MgMoN2 (P63mc, #186) by PBEsol+DMFT => largest local d moment surviving at long times in the paramagnet 0.000 μB, largest instantaneous d-electron local moment 1.654 μB